| formula | symmetry | theory | result |
|---|---|---|---|
| trigonal Sn2Si6C5Ge3 | No. 156 | rev-vdW-DF2 | conventional cell volume (16 atoms) 246.7 Å³ |
| cubic In4BiN3 | No. 215 | GFN1-xTB (tight binding) | volume of the unit cell (Z = 1) 181.9 Å³ |